## Hf₅ZrN₅ (space group C2/m, monoclinic), dilute-limit Ru incorporation
r2SCAN results
heat of solution of Ru: 2.02 eV
heat of solution of Ru at saturation: 3.37 eV
change of volume by one atom of Ru: -4.9 Å³